Calculated properties

As measured, CuFeS2 (I-42d) has an ordered moment of 3.9 μB (chalcopyrite, for Fe). We ran BEEF-vdW on CuFeS2 in I-42d and found that its μ_spin(Fe) is 3.13 μ_B.